First-principles data

Task: estimate the r2SCAN result for CsTl(SeO4)2 in R-3.
Answer: EFG V_zz (Se) -5.70 ×10²¹ V/m² and asymmetry parameter η of the Se EFG tensor 0.00

Task: estimate the r2SCAN result for LaAu3Ge in Cm.
Answer: EFG V_zz (La) -2.36 ×10²¹ V/m², asymmetry parameter η of the La EFG tensor 0.37, La quadrupolar coupling constant C_Q (absolute value) 11.8 MHz, highest ν_NQR(La) 2.48 MHz, EFG V_zz (Ge) 2.15 ×10²¹ V/m² and asymmetry parameter η of the Ge EFG tensor 0.56